- I-42d AgInTe2(110) on P-4m2 InGaSb2(100) [zincblende (110)]: r2SCAN+rVV10 with HSE06 band edges ΔE<sub>v</sub> (AgInTe<sub>2</sub> relative to InGaSb<sub>2</sub>) -0.547 eV, ΔE<sub>c</sub> (AgInTe<sub>2</sub> relative to InGaSb<sub>2</sub>) 0.137 eV
- Fm-3m BaF2(110) on P-43m Cu3VS4(110): r2SCAN+rVV10 with HSE06 band edges ΔE<sub>v</sub> (BaF<sub>2</sub> relative to Cu<sub>3</sub>VS<sub>4</sub>) -4.49 eV, ΔE<sub>c</sub> (BaF<sub>2</sub> relative to Cu<sub>3</sub>VS<sub>4</sub>) 2.35 eV